Computed values

DFT-PBE predicts that hexagonal Fe2Se3O9 (P6_3/m) has a volume of the conventional unit cell of 431.5 Å³, a number of formula units Z of 2 and a volume per atom of 15.41 Å³.